Computed values

## cerium ruthenium arsenide CeRu4As12 (Im-3, no. 204)
r²SCAN results
energy above hull: 0.0 meV/atom
cohesive energy: 4.29 eV/atom
states at Fermi level: 0.05 per eV per atom
unenhanced Sommerfeld coefficient: 2.0 mJ/(mol K²)
density: 7.73 g/cm³

## Y3CoZn intermetallic (P-1, no. 2)
r²SCAN results
energy above hull: 71 meV/atom
cohesive energy: 3.85 eV/atom
states at Fermi level: 0.71 per eV per atom
unenhanced Sommerfeld coefficient: 8.35 mJ/(mol K²)
density: 5.38 g/cm³